TaCoGe (Pnma, No. 62); r²SCAN; mean Bader charge (Ta) 1.24 e; mean Bader charge (Co) -0.43 e; mean Bader charge (Ge) -0.81 e
Li<sub>4</sub>NiMn<sub>3</sub>(PO<sub>4</sub>)<sub>4</sub> (Pm, No. 6); r2SCAN+U; mean Bader charge (Li) 0.91 e; mean Bader charge (Ni) 1.42 e; mean Bader charge (Mn) 1.60 e; mean Bader charge (P) 3.86 e; mean Bader charge (O) -1.58 e
LaTiSb<sub>2</sub> (P4/nmm, No. 129); r2SCAN+rVV10; mean Bader charge (La) 1.46 e; mean Bader charge (Ti) 0.90 e; mean Bader charge (Sb) -1.18 e
Pd3Pt4Zn (C2/m); r²SCAN; mean Bader charge (Pd) 0.04 e; mean Bader charge (Pt) -0.20 e; mean Bader charge (Zn) 0.69 e
Rb<sub>3</sub>NaTiO<sub>4</sub> (P2<sub>1</sub>/c, No. 14); r²SCAN; mean Bader charge (Rb) 0.82 e; mean Bader charge (Na) 0.86 e; mean Bader charge (Ti) 2.14 e; mean Bader charge (O) -1.37 e
Ca<sub>3</sub>Rh(CN)<sub>3</sub> (P6<sub>3</sub>/m, No. 176); r²SCAN; mean Bader charge (Ca) 1.53 e; mean Bader charge (Rh) -0.33 e; mean Bader charge (C) 0.23 e; mean Bader charge (N) -1.66 e
Li<sub>3</sub>Ag<sub>5</sub>F<sub>8</sub> (R-3m, No. 166); r²SCAN; mean Bader charge (Li) 0.92 e; mean Bader charge (Ag) 0.72 e; mean Bader charge (F) -0.80 e
FrRb<sub>2</sub>Ag<sub>3</sub>As<sub>2</sub> (R-3m, No. 166); r2SCAN+rVV10; mean Bader charge (Fr) 0.73 e; mean Bader charge (Rb) 0.74 e; mean Bader charge (Ag) -0.13 e; mean Bader charge (As) -0.91 e
Ag<sub>3</sub>B<sub>5</sub>O<sub>9</sub> (P2<sub>1</sub>2<sub>1</sub>2<sub>1</sub>, No. 19); r²SCAN; mean Bader charge (Ag) 0.67 e; mean Bader charge (B) 2.44 e; mean Bader charge (O) -1.58 e
Rb<sub>5</sub>InS<sub>4</sub> (P2<sub>1</sub>/m, No. 11); r2SCAN+rVV10; mean Bader charge (Rb) 0.79 e; mean Bader charge (In) 1.27 e; mean Bader charge (S) -1.30 e
Sr<sub>6</sub>In<sub>3</sub>Al (P2<sub>1</sub>/m, No. 11); r²SCAN; mean Bader charge (Sr) 1.20 e; mean Bader charge (In) -1.67 e; mean Bader charge (Al) -2.16 e
Cs<sub>2</sub>VTe<sub>3</sub> (Cmcm, No. 63); r2SCAN+rVV10; mean Bader charge (Cs) 0.77 e; mean Bader charge (V) 1.20 e; mean Bader charge (Te) -0.92 e
LuBiRu2O7 (Imma); r²SCAN; mean Bader charge (Lu) 2.25 e; mean Bader charge (Bi) 2.02 e; mean Bader charge (Ru) 1.88 e; mean Bader charge (O) -1.15 e
colquiriite-type LiCaNiF<sub>6</sub>; r2SCAN+U; mean Bader charge (Li) 0.92 e; mean Bader charge (Ca) 1.72 e; mean Bader charge (Ni) 1.90 e; mean Bader charge (F) -0.76 e
Hf<sub>2</sub>MnCu (P4/mmm, No. 123); r²SCAN; mean Bader charge (Hf) 1.07 e; mean Bader charge (Mn) -0.89 e; mean Bader charge (Cu) -1.26 e
Na3LiH4 (Cmmm); r²SCAN; mean Bader charge (Na) 0.82 e; mean Bader charge (Li) 0.90 e; mean Bader charge (H) -0.84 e
orthorhombic GeS (Pnma, No. 62); r2SCAN+rVV10; mean Bader charge (Ge) 0.86 e; mean Bader charge (S) -0.86 e
ScZr2NiIr2Al3 (Amm2); r²SCAN; mean Bader charge (Sc) 1.60 e; mean Bader charge (Zr) 1.64 e; mean Bader charge (Ni) -3.01 e; mean Bader charge (Ir) -2.95 e; mean Bader charge (Al) 1.34 e
CaNb<sub>4</sub>O<sub>8</sub> (Cm, No. 8); r²SCAN; mean Bader charge (Ca) 1.61 e; mean Bader charge (Nb) 2.13 e; mean Bader charge (O) -1.26 e
C<sub>12</sub>H<sub>10</sub>MnN<sub>4</sub>O<sub>10</sub> (C2/c, No. 15); r2SCAN+rVV10; mean Bader charge (Mn) 1.57 e; mean Bader charge (C) 0.98 e; mean Bader charge (O) -1.27 e; mean Bader charge (N) -1.31 e; mean Bader charge (H) 0.46 e
VFe<sub>5</sub>Ni<sub>6</sub> (C2/m, No. 12); r²SCAN; mean Bader charge (V) 1.03 e; mean Bader charge (Fe) 0.27 e; mean Bader charge (Ni) -0.40 e
C<sub>14</sub>H<sub>7</sub>ClN<sub>4</sub>O<sub>5</sub> (P-1, No. 2); r2SCAN+rVV10; mean Bader charge (C) 0.27 e; mean Bader charge (H) 0.20 e; mean Bader charge (O) -0.62 e; mean Bader charge (N) -0.46 e; mean Bader charge (Cl) -0.17 e
Pd<sub>3</sub>GaBi<sub>2</sub> (Cmc2<sub>1</sub>, No. 36); r²SCAN; mean Bader charge (Pd) -0.44 e; mean Bader charge (Ga) 0.52 e; mean Bader charge (Bi) 0.40 e
RbCuCl<sub>4</sub> (C2/c, No. 15); r2SCAN+rVV10; mean Bader charge (Rb) 0.87 e; mean Bader charge (Cu) 1.03 e; mean Bader charge (Cl) -0.47 e
FeGa2S4 (P-3m1); r2SCAN+rVV10; mean Bader charge (Fe) 1.18 e; mean Bader charge (Ga) 1.28 e; mean Bader charge (S) -0.94 e
DyGa<sub>3</sub> (R-3m, No. 166); r²SCAN; mean Bader charge (Dy) 1.41 e; mean Bader charge (Ga) -0.47 e
RaMn<sub>2</sub>F<sub>6</sub> (P-31m, No. 162); r2SCAN+U; mean Bader charge (Ra) 1.80 e; mean Bader charge (Mn) 1.64 e; mean Bader charge (F) -0.85 e
RbTiI<sub>3</sub> (P1, No. 1); r2SCAN+U+rVV10; mean Bader charge (Rb) 0.86 e; mean Bader charge (Ti) 1.36 e; mean Bader charge (I) -0.74 e
Cs<sub>2</sub>NaAsBr<sub>6</sub> (Fm-3m, No. 225); r2SCAN+rVV10; mean Bader charge (Cs) 0.86 e; mean Bader charge (Na) 0.87 e; mean Bader charge (As) 1.10 e; mean Bader charge (Br) -0.62 e
K<sub>2</sub>SnS<sub>4</sub> (C2/m, No. 12); r2SCAN+rVV10; mean Bader charge (K) 0.85 e; mean Bader charge (Sn) 1.53 e; mean Bader charge (S) -0.81 e
Ba<sub>2</sub>Ag<sub>4</sub>In<sub>3</sub>Sn (P-4m2, No. 115); r²SCAN; mean Bader charge (Ba) 1.29 e; mean Bader charge (Ag) -0.60 e; mean Bader charge (In) 0.01 e; mean Bader charge (Sn) -0.21 e
BaCaSn<sub>3</sub> (Cmce, No. 64); r²SCAN; mean Bader charge (Ba) 1.27 e; mean Bader charge (Ca) 1.35 e; mean Bader charge (Sn) -0.87 e